Formula, Symmetry, System, Method, Remark, Top optical phonon [cm⁻¹]
Zr3B4, "Immm, no. 71", on the lattice of Nb3B4, HSE06, without LO-TO splitting, 879
K2MgC2O6, "R-3m, no. 166", -, r2SCAN, without LO-TO splitting, 1446